{"compound": "SiPCl", "space_group": "Ima2", "method": "PBE+D3(BJ)", "unit-cell volume [Å³]": 297.7, "number of atoms in the cell": 12, "volume per atom [Å³]": 24.81}
{"compound": "D03 Fe3Ga", "method": "r2SCAN", "unit cell volume (Z = 4) [Å³]": 194.6}
{"compound": "BaAg2S2", "space_group": "I4/mmm", "method": "r2SCAN", "unit cell volume (10 atoms) [Å³]": 227.6, "volume per atom [Å³]": 22.76}
{"compound": "AgSiP", "space_group": "R3m", "method": "PET-OMat-S+D3(BJ) (machine-learned potential)", "unit-cell volume (hexagonal axes) [Å³]": 179.9, "number of formula units Z": 3}
{"compound": "MnFeRhCl6", "space_group": "P21212", "method": "r²SCAN+rVV10", "cell volume V [Å³]": 371.5, "number of formula units Z": 2, "volume per atom [Å³]": 20.64}
{"compound": "PdAs2F12", "space_group": "P-1", "method": "rev-vdW-DF2", "cell volume V (15 atoms) [Å³]": 205.7}
{"compound": "antiperovskite Sc3InC", "space_group": "Pm-3m", "method": "PBE", "cell volume V [Å³]": 94.44, "number of formula units Z": 1, "volume per atom [Å³]": 18.89}
{"compound": "La2V2C3", "space_group": "C2/m", "method": "r2SCAN", "unit cell volume (14 atoms) [Å³]": 224.0}
{"compound": "Cs2MgH4", "space_group": "C2/m", "method": "r²SCAN+rVV10", "conventional cell volume (28 atoms) [Å³]": 637.0}
{"compound": "LaRh2Cu2B", "space_group": "Cmm2", "method": "r2SCAN", "volume of the conventional unit cell [Å³]": 359.3, "number of formula units Z": 4}
{"compound": "LiGdMnO3", "space_group": "Cmcm", "method": "r²SCAN+U", "cell volume (24 atoms) [Å³]": 287.8}
{"compound": "FrLiHgTe2", "space_group": "I-4m2", "method": "PET-MAD-S 1.6 (machine-learned potential)", "cell volume V [Å³]": 352.5, "number of atoms in the cell": 10}
{"compound": "IrSnS4", "space_group": "P2/m", "method": "r²SCAN+D3(BJ)", "volume of the unit cell (Z = 1) [Å³]": 115.4}
{"compound": "TiS2", "space_group": "Pa-3", "method": "PBE+D3(BJ)", "unit cell volume [Å³]": 209.3, "number of atoms in the cell": 12}
{"compound": "InGaSe3", "space_group": "P63/mmc", "method": "MACE-MPA-0 (machine-learned potential)", "unit cell volume [Å³]": 255.9, "number of formula units Z": 2}
{"compound": "HgF3", "space_group": "Pm-3m", "method": "PBE", "volume of the conventional unit cell (4 atoms) [Å³]": 80.16, "volume per atom [Å³]": 20.04}
{"compound": "NaMgF3", "space_group": "Pm-3m", "method": "r2SCAN", "cell volume V [Å³]": 58.86, "number of formula units Z": 1, "volume per atom [Å³]": 11.77}
{"compound": "BaRhBi", "space_group": "Pnma", "method": "r2SCAN", "cell volume V (Z = 4) [Å³]": 325.0}
{"compound": "CsAgI2", "space_group": "I-42d", "method": "r²SCAN+rVV10", "unit-cell volume [Å³]": 653.6, "number of formula units Z": 4}
{"compound": "Sn4S6SeTe", "space_group": "P3m1", "method": "r²SCAN+rVV10", "cell volume V [Å³]": 294.6, "number of formula units Z": 1, "volume per atom [Å³]": 24.55}
{"compound": "Sc3GeS2", "space_group": "P-3m1", "method": "r²SCAN+D3(BJ)-ATM+SOC", "volume of the unit cell (Z = 1) [Å³]": 111.9}
{"compound": "α-cristobalite SiO2", "method": "MACE-MPA-0+D3(BJ) (machine-learned potential)", "conventional cell volume (12 atoms) [Å³]": 168.1}
{"compound": "Mg3CH3Br5", "space_group": "P31m", "method": "r²SCAN+rVV10", "conventional cell volume [Å³]": 229.1, "number of formula units Z": 1}
{"compound": "Cu2InAlO4", "space_group": "P2/m", "method": "MS0", "unit-cell volume [Å³]": 94.68, "number of formula units Z": 1, "volume per atom [Å³]": 11.84}
{"compound": "double perovskite Ca2FeOsO6", "space_group": "P21/c", "method": "r²SCAN+U", "unit-cell volume [Å³]": 227.6, "number of formula units Z": 2}
{"compound": "CaMg5P4", "space_group": "P-3m1", "method": "HSE06", "volume of the unit cell (10 atoms) [Å³]": 204.3, "volume per atom [Å³]": 20.43}
{"compound": "Co2Pd2Ni3", "space_group": "C2/m", "method": "PET-OMat-S (machine-learned potential)", "unit cell volume [Å³]": 170.9, "number of formula units Z": 2}
{"compound": "Sc5SbAs2", "space_group": "Pnma", "method": "r²SCAN+rVV10", "unit cell volume (32 atoms) [Å³]": 671.7}
{"compound": "WMoB4", "space_group": "P-3m1", "method": "MACE-MPA-0 (machine-learned potential)", "unit cell volume (24 atoms) [Å³]": 223.1, "volume per atom [Å³]": 9.296}
{"compound": "Sr3Nb2CS4", "space_group": "P2/m", "method": "r2SCAN", "conventional cell volume (80 atoms) [Å³]": 1814, "volume per atom [Å³]": 22.67}
{"compound": "CoCu2", "space_group": "P-3m1", "method": "EAM (force field)", "cell volume [Å³]": 34.79, "number of atoms in the cell": 3}
{"compound": "MgNi7Si4O16", "space_group": "R-3m", "method": "r²SCAN+U", "unit cell volume (hexagonal axes) [Å³]": 784.6, "number of formula units Z": 3}